Computed values

r²SCAN predicts that Hf2NiIr (P21/m) has an ε_2 at 0.5 eV excluding the intraband (Drude) term of 71, an ε_2 at 0.75 eV excluding the intraband (Drude) term of 63, an ε_2 at 1 eV excluding the intraband (Drude) term of 41, an ε_2 at 1.25 eV excluding the intraband (Drude) term of 30, an ε_2 at 1.5 eV excluding the intraband (Drude) term of 24 and an ε_2 at 2 eV excluding the intraband (Drude) term of 21.
r²SCAN gives hexagonal AlGeY (P6_3/mmc, hexagonal) a modulus of elasticity in shear of 49 GPa and an E-modulus of 123 GPa.
HSE06 gives trigonal SiSn (P-3m1, trigonal) (uniaxially strained by +2% along [11-20]) (remark: doubtful) a calculated lowest direct band-gap energy E_dir of 0.678 eV.
r2SCAN + spin-orbit coupling predicts that p-type conduction in monoclinic cesium hydrogen sulfate (remark: The holes are so heavy that they may hop rather than move in bands, which the calculation assumes) has a maximum PF/τ at 300 K of 3.1 ×10¹⁰ W/(m K² s), a maximum PF/τ at 600 K of 3.0 ×10¹⁰ W/(m K² s) and a maximum PF/τ at 900 K of 2.4 ×10¹⁰ W/(m K² s).
r²SCAN predicts that orthorhombic Fe5MoPt6 (Immm, orthorhombic) has a μ_0M of 1.09 T and a spin polarization ratio at the Fermi level of -24 %.
r²SCAN gives ZrO2 (Pnma) (at 600 K) a lattice heat conductivity of 6.0 W m⁻¹ K⁻¹, a κ_L (isotopically pure) of 6.0 W m⁻¹ K⁻¹, a lattice thermal conductivity κ_L for 100 nm grains of 4.6 W m⁻¹ K⁻¹, a phonon thermal diffusivity of 1.9 mm²/s, a volumetric heat capacity at constant volume of 3.23 MJ/(m³ K) and an anharmonic phonon line width in % of frequency (heat-capacity-weighted average) of 4.0.
r²SCAN gives the (001) surface plane of tetragonal AgBaSn3 (I4mm, tetragonal) (top layer half a layer of Ba, then Sn) a work function φ of 2.76 eV.
r2SCAN+rVV10 gives P-3m1 La2O3(0001) on Fm-3m ZrN(100) (remark: this method missed its lab check) an out-of-plane ε_∞ of the film of 4.42.
HSE06 + spin-orbit coupling predicts that holes in ZnHfN2 (I41/amd) has a maximum PF/τ at 300 K of 16 ×10¹⁰ W/(m K² s), a maximum PF/τ at 600 K of 43 ×10¹⁰ W/(m K² s) and a maximum PF/τ at 900 K of 67 ×10¹⁰ W/(m K² s).
r²SCAN predicts that orthorhombic Cu2Sc7Te2 (Imm2, orthorhombic) has a volume of 22.1 A^3/atom.
r²SCAN gives Pd2AgGa2 (P4/mbm) a modulus of elasticity in shear of 44.0 GPa, an E-modulus of 120 GPa, a Poisson's ratio of 0.36, a crystal density of 9.93 g cm⁻³, a bulk modulus of 141 GPa and a universal anisotropy factor A_U of 0.21.
r²SCAN gives Lu2UO6 (Immm) a crystal density of 10.49 g cm⁻³, a ΔE vs. competing phases of -51 meV/atom and a cohesive energy (E_coh) of 7.16 eV atom⁻¹.
r²SCAN gives orthorhombic AgBa (Cmcm, orthorhombic) a nearest-neighbour Ag–Ag distance of 2.97 Å and a nearest-neighbour Ba–Ag distance of 3.46 Å.
DD-RSH-CAM predicts that a native vanadium interstitial in orthorhombic bismuth vanadate (remark: further charges may be stable) has a charge-state transition level (5+/4+) under the CBM of 3.87 eV, a charge-state transition level (4+/3+) referenced to the VBM of 1.84 eV and a charge-state transition level (4+/3+) under the CBM of 2.67 eV.
r2SCAN+rVV10 predicts that monoclinic C4H10N4Si (P2_1, monoclinic) has a b-axis electron effective mass of 5.5 m0 and an effective mass m_n* for electrons 8° away from [101] of 33 m0.
r²SCAN gives orthorhombic BeCdS2 (Pna2_1, orthorhombic) a root-mean-square displacement of Cd along one axis at 298 K of 0.108 Å, a root-mean-square displacement of Be along one axis at 298 K of 0.097 Å and a root-mean-square displacement of S along one axis at 298 K of 0.090 Å.
PBEsol predicts that beta-MoB (Cmcm) (+0.8% biaxial strain in the (001) plane) has a lowest ω_opt(Γ) (< 0 if imaginary) of 193.6 cm⁻¹.
r2SCAN+rVV10 gives C8H12Cl2CuN6 (P21/c) a bulk modulus of 16 GPa.
HSE06 + spin-orbit coupling gives MgS0.8125Se0.0625Te0.125/AlGaAs (Al fraction 0.25) (substrate: GaAs(110)) (remark: this method failed a lab check: barrier for electrons) an E_c(second layer) - E_c(first layer) of -0.249 eV.
a dielectric-dependent hybrid + spin-orbit coupling gives PbSnO3/KTa0.25Nb0.75O3 (substrate: PbSnO3(001)) (remark: this method failed a lab check: barrier for electrons) an E_c(second layer) - E_c(first layer) of -0.463 eV.
PBEsol predicts that rhombohedral In2Mg2O5 (R3m, rhombohedral) has a bulk modulus of 136 GPa.
r²SCAN predicts that hexagonal Ni7Ti (P-6m2, hexagonal) has an intraband plasma frequency of 3.34 eV, an rms band velocity at the Fermi level of 1.75 ×10⁵ m/s, a ρλ of 9.78 ×10⁻¹⁶ Ω m², a ħω_p,min of 3.17 eV, a largest principal value of ω_p of 3.65 eV and a ρλ product along the best axis of 8.16 ×10⁻¹⁶ Ω m².
MACE-MPA-0 (machine-learned potential) gives Al3BP3As (Pmm2) a Hill-averaged shear modulus G_H of 41.03 GPa, a modulus of elasticity (Hill average) of 106.7 GPa, a Poisson's ratio (Voigt–Reuss–Hill average) of 0.300, a hardness (Vickers, empirical estimate) of 6.196 GPa, a polycrystalline P-wave velocity of 7.105 km s⁻¹ and a speed of sound (shear waves, polycrystal) of 3.794 km s⁻¹.
r2SCAN+rVV10 shifted to the HSE06 gap gives triclinic CdGeKP2 (P-1, triclinic) a refractive index (589 nm, nearly ⊥ bc plane) of 3.07, a refractive index (589 nm, 16° from c) of 3.48 and a refractive index at 589 nm in a direction 4° from the b axis of 3.57.